Simulation summary

Q: What does r2SCAN give for ordered Sn₀.₇₅Ge₀.₂₅ (P4̄m2)?
A: The elastic constant (C11) is 90.4 GPa, the elastic constant (C12) is 18.4 GPa, the elastic constant (C13) is 33.8 GPa, the elastic constant (C33) is 76.6 GPa, the elastic constant (C44) is 36.6 GPa and the elastic constant (C66) is 21.0 GPa.

Q: What does r2SCAN+rVV10 give for Zr2PS2 (R-3m)?
A: The elastic constant (C11) is 166 GPa, the elastic constant (C12) is 42.9 GPa, the elastic constant (C13) is 16.7 GPa, the elastic constant (C33) is 56.8 GPa, the elastic constant (C44) is 14.7 GPa and the elastic constant (C14) is -5.5 GPa.

Task: estimate the r2SCAN+U result for Zn₂Mn₃O₈ (C2/m).
Answer: elastic constant (C44) 96.0 GPa, elastic constant (C55) 58.6 GPa, elastic constant (C66) 16.2 GPa, elastic constant (C15) 21.8 GPa, elastic constant (C25) -10.6 GPa and elastic constant (C35) -37.9 GPa

Q: What does r2SCAN give for Y₄CoIn (F4̄3m)?
A: The elastic constant (C11) is 87.2 GPa, the elastic constant (C12) is 36.9 GPa and the elastic constant (C44) is 29.3 GPa.

Q: What does r2SCAN give for Y₂Zr₂S₇ (Imm2) (remark: elastically unstable)?
A: The elastic constant (C11) is 165 GPa, the elastic constant (C12) is 63.1 GPa, the elastic constant (C13) is 69.2 GPa, the elastic constant (C22) is 149 GPa, the elastic constant (C23) is 68.0 GPa and the elastic constant (C33) is 164 GPa.

Task: estimate the r2SCAN result for SrCu₄Ga₄ (I4/m).
Answer: elastic constant (C11) 121 GPa, elastic constant (C12) 91.4 GPa, elastic constant (C13) 36.0 GPa, elastic constant (C33) 191 GPa, elastic constant (C44) 28.9 GPa and elastic constant (C66) 65.4 GPa

Q: What does r2SCAN+rVV10 give for WP₄O₁₃ (P1̄)?
A: The elastic constant (C24) is 4.6 GPa, the elastic constant (C25) is -1.6 GPa, the elastic constant (C26) is -14.0 GPa, the elastic constant (C34) is -3.4 GPa, the elastic constant (C35) is -1.6 GPa and the elastic constant (C36) is -11.2 GPa.

Q: What does r2SCAN give for La2RhZn (P21/m)?
A: The elastic constant (C46) is 2.1 GPa.

Task: estimate the r2SCAN result for Cs₂ZrF₆ (P3̄m1).
Answer: elastic constant (C11) 43.9 GPa, elastic constant (C12) 19.6 GPa, elastic constant (C13) 17.0 GPa, elastic constant (C33) 32.6 GPa, elastic constant (C44) 14.2 GPa and elastic constant (C14) -2.7 GPa

Task: estimate the r2SCAN result for NaCu3V4O12 (Im-3).
Answer: elastic constant (C11) 448 GPa, elastic constant (C12) 133 GPa and elastic constant (C44) 109 GPa

Q: What does r2SCAN+U give for SrFeF₆ (P1̄)?
A: The elastic constant (C44) is 33.9 GPa, the elastic constant (C55) is 31.2 GPa, the elastic constant (C66) is 24.5 GPa, the elastic constant (C14) is 18.7 GPa, the elastic constant (C15) is -11.6 GPa and the elastic constant (C16) is -9.0 GPa.

Task: estimate the r2SCAN result for Y₂RhIrAl₄ (Amm2).
Answer: elastic constant (C44) 29.4 GPa, elastic constant (C55) 54.1 GPa and elastic constant (C66) 87.3 GPa

Task: estimate the r2SCAN result for ZrPt₇Si₂ (I4/mmm).
Answer: elastic constant (C11) 336 GPa, elastic constant (C12) 214 GPa, elastic constant (C13) 160 GPa, elastic constant (C33) 371 GPa, elastic constant (C44) 76.9 GPa and elastic constant (C66) 140 GPa

Task: estimate the r2SCAN result for Ba₂Mn₂S₅ (P4/mmm).
Answer: elastic constant (C11) 86.8 GPa, elastic constant (C12) 72.7 GPa, elastic constant (C13) 29.4 GPa, elastic constant (C33) 68.9 GPa, elastic constant (C44) 18.3 GPa and elastic constant (C66) 33.4 GPa

Q: What does r2SCAN give for YAg2SbS4 (P2/m)?
A: The elastic constant (C46) is -8.8 GPa.

Q: What does r2SCAN give for BaNiSn₂ (Cmcm)?
A: The elastic constant (C11) is 82.8 GPa, the elastic constant (C12) is 40.1 GPa, the elastic constant (C13) is 30.9 GPa, the elastic constant (C22) is 94.6 GPa, the elastic constant (C23) is 51.1 GPa and the elastic constant (C33) is 112 GPa.

Q: What does r2SCAN give for chalcopyrite CuGaSe₂?
A: The elastic constant (C11) is 96.5 GPa, the elastic constant (C12) is 55.8 GPa, the elastic constant (C13) is 56.6 GPa, the elastic constant (C33) is 96.8 GPa, the elastic constant (C44) is 44.1 GPa and the elastic constant (C66) is 44.5 GPa.

Q: What does r2SCAN give for Sr2AlTaO6 (P4/mmm)?
A: The elastic constant (C11) is 384 GPa, the elastic constant (C12) is 101 GPa, the elastic constant (C13) is 105 GPa, the elastic constant (C33) is 296 GPa, the elastic constant (C44) is 123 GPa and the elastic constant (C66) is 127 GPa.

Task: estimate the r2SCAN result for Y5Co (C2/m).
Answer: elastic constant (C11) 84.4 GPa, elastic constant (C12) 22.4 GPa, elastic constant (C13) 21.3 GPa, elastic constant (C22) 101 GPa, elastic constant (C23) 27.8 GPa and elastic constant (C33) 68.5 GPa

Q: What does r2SCAN give for ZnGaPS (R3m)?
A: The elastic constant (C11) is 155 GPa, the elastic constant (C12) is 50.8 GPa, the elastic constant (C13) is 41.0 GPa, the elastic constant (C33) is 164 GPa, the elastic constant (C44) is 40.0 GPa and the elastic constant (C14) is -14.2 GPa.

Q: What does r2SCAN give for LaIrSn2 (Cmcm)?
A: The elastic constant (C11) is 178 GPa, the elastic constant (C12) is 62.2 GPa, the elastic constant (C13) is 106 GPa, the elastic constant (C22) is 112 GPa, the elastic constant (C23) is 60.5 GPa and the elastic constant (C33) is 139 GPa.

Q: What does r2SCAN give for Hf₃Pd₄Si₄ (Immm)?
A: The elastic constant (C44) is 90.8 GPa, the elastic constant (C55) is 88.3 GPa and the elastic constant (C66) is 110 GPa.

Q: What does r2SCAN+rVV10 give for BiAlS₃ (P2₁/c)?
A: The elastic constant (C11) is 60.6 GPa, the elastic constant (C12) is 19.6 GPa, the elastic constant (C13) is 17.1 GPa, the elastic constant (C22) is 84.1 GPa, the elastic constant (C23) is 13.2 GPa and the elastic constant (C33) is 32.7 GPa.

Task: estimate the r2SCAN result for SrScAg₂ (P4/mmm).
Answer: elastic constant (C11) 70.1 GPa, elastic constant (C12) 44.2 GPa, elastic constant (C13) 36.0 GPa, elastic constant (C33) 88.2 GPa, elastic constant (C44) 21.1 GPa and elastic constant (C66) 27.3 GPa